Crystal, Method, Result
P4/mmm TiAl(001)/Pnnm RuAs2(101) junction, r2SCAN+rVV10, minimum interfacial distance 2.50 Å; interfacial dipole energy 0.195 eV
Cmcm TiSi2(010)/Fm-3m PrN(100) junction, r2SCAN+rVV10, minimum interfacial distance 1.96 Å; interfacial dipole energy 0.942 eV
Pm-3m RuAl(100)/Cmcm Sr2Ta2O7(010) junction, r2SCAN+rVV10, minimum interfacial distance 1.84 Å; interfacial dipole energy 0.0289 eV
"P-62m TaN(11-20)/P4/nmm NdOBr(001) junction, fit 2", r2SCAN+rVV10, minimum interfacial distance 3.18 Å